Calculated properties

r²SCAN+rVV10 with HSE06 band edges predicts that cubic CsAu(110) with a hexagonal CaIn2P2(10-10) overlayer has a barrier height for holes going from CaIn2P2 to CsAu of 1.64 eV and a barrier height for electrons going from CsAu to CaIn2P2 of 1.71 eV.
r²SCAN+rVV10 with HSE06 band edges gives tetragonal BaTiO3(110) with a rhombohedral AlF3(11-20) overlayer a barrier height for holes going from AlF3 to BaTiO3 of -3.68 eV and a barrier height for electrons going from BaTiO3 to AlF3 of 3.78 eV.